1. ScPdGa5 (space group P4/mmm): r2SCAN meta-GGA ħω_p 5.97 eV, RMS Fermi velocity 8.79 ×10⁵ m/s, interconnect figure of merit ρλ 12.6 ×10⁻¹⁶ Ω m², lowest Drude plasma frequency 4.11 eV, maximum Drude plasma frequency 6.71 eV, resistivity scaling figure of merit ρλ for the best axis 10.2 ×10⁻¹⁶ Ω m²
2. Tl5NpS4 (space group C2/m): r2SCAN+rVV10 ħω_p 1.23 eV, RMS Fermi velocity 2.93 ×10⁵ m/s, interconnect figure of merit ρλ 103 ×10⁻¹⁶ Ω m², lowest Drude plasma frequency 0.54 eV, maximum Drude plasma frequency 1.68 eV, resistivity scaling figure of merit ρλ for the best axis 52.5 ×10⁻¹⁶ Ω m²
3. Y3MgIr3Zn2 (space group Amm2): r2SCAN meta-GGA ħω_p 3.47 eV, RMS Fermi velocity 4.47 ×10⁵ m/s, interconnect figure of merit ρλ 20.2 ×10⁻¹⁶ Ω m², lowest Drude plasma frequency 3.30 eV, maximum Drude plasma frequency 3.58 eV, resistivity scaling figure of merit ρλ for the best axis 17.3 ×10⁻¹⁶ Ω m²
4. SrSbAs (space group P2_1/m): r2SCAN+rVV10 ħω_p 0.77 eV, RMS Fermi velocity 6.04 ×10⁵ m/s, interconnect figure of merit ρλ 552 ×10⁻¹⁶ Ω m², lowest Drude plasma frequency 0.27 eV, maximum Drude plasma frequency 1.16 eV, resistivity scaling figure of merit ρλ for the best axis 265 ×10⁻¹⁶ Ω m²
5. Rh8Al (space group I4/mmm): r2SCAN meta-GGA ħω_p 4.61 eV, RMS Fermi velocity 3.11 ×10⁵ m/s, interconnect figure of merit ρλ 8.02 ×10⁻¹⁶ Ω m², lowest Drude plasma frequency 4.48 eV, maximum Drude plasma frequency 4.86 eV, resistivity scaling figure of merit ρλ for the best axis 7.05 ×10⁻¹⁶ Ω m²
6. AgTi6S12 (space group C2/m): r2SCAN meta-GGA ħω_p 1.78 eV, RMS Fermi velocity 2.56 ×10⁵ m/s, interconnect figure of merit ρλ 42.3 ×10⁻¹⁶ Ω m², lowest Drude plasma frequency 1.04 eV, maximum Drude plasma frequency 2.09 eV, resistivity scaling figure of merit ρλ for the best axis 32.4 ×10⁻¹⁶ Ω m²
7. BiCuIrO5 (space group P-1): r2SCAN+U ħω_p 1.88 eV, RMS Fermi velocity 2.50 ×10⁵ m/s, interconnect figure of merit ρλ 36.8 ×10⁻¹⁶ Ω m², lowest Drude plasma frequency 1.34 eV, maximum Drude plasma frequency 2.24 eV, resistivity scaling figure of merit ρλ for the best axis 27.0 ×10⁻¹⁶ Ω m²